First-principles data

DFT-HSE06 predicts that Sc3RuPt2 (C2/m) has a cell volume V (12 atoms) of 204.5 Å³.
r2SCAN+rVV10 gives Cs₂O₃Ru (P6̄2c, hexagonal) a cell volume V of 319.7 Å³ and a number of formula units Z of 2.
DFT-HSE06 gives LuHOS (P21/m) a cell volume V of 118.4 Å³, a number of formula units Z of 2 and a volume per atom of 14.80 Å³.
HSEsol gives CrLi₈ (I4/mmm, tetragonal) a cell volume V (18 atoms) of 350.7 Å³.
DFT-PBEsol gives BaFMgO₄P (C2/c, monoclinic) a cell volume V of 423.3 Å³ and a number of formula units Z of 4.
PET-OMAD-S (machine-learned potential) predicts that PdV₅ (Cmmm, orthorhombic) has a cell volume V (12 atoms) of 157.9 Å³.
DFT-r2SCAN gives MgRu₄Sn₃ (Im3̄m, cubic) a cell volume V of 254.4 Å³ and a number of formula units Z of 2.
DFT-HSE06 predicts that AgScTe₂ (R3m, rhombohedral) has a cell volume V (hexagonal axes) of 351.9 Å³, a number of atoms in the cell of 12 and a volume per atom of 29.32 Å³.
PET-OMat-S (machine-learned potential) predicts that HoRu₂Sn₂ (I4/mmm, tetragonal) has a cell volume V of 215.9 Å³ and a number of atoms in the cell of 10.
DFT-HSE06 predicts that AuKSe₂Zn (Cmme, orthorhombic) has a cell volume V of 553.4 Å³ and a number of formula units Z of 4.
DFT-PBE predicts that K2WCl6 (Fm-3m) has a cell volume V (36 atoms) of 982.9 Å³.
PET-OMat-S (machine-learned potential) gives GeSnSTe (P4/mmm) a cell volume V (4 atoms) of 107.7 Å³.
DFT-PBEsol gives rock salt tantalum carbide (Fm3̄m, cubic) a cell volume V of 87.52 Å³ and a number of formula units Z of 4.
DFT-r2SCAN gives B₂C₂Ti₂W (P6̄m2, hexagonal) a cell volume V (Z = 1) of 66.50 Å³.
DFT-r2SCAN gives LuO₉Ta₃ (P2₁/m, monoclinic) a cell volume V of 316.7 Å³ and a number of formula units Z of 2.
DFT-r2SCAN gives V2PdAuS4 (P312) a cell volume V (24 atoms) of 392.3 Å³.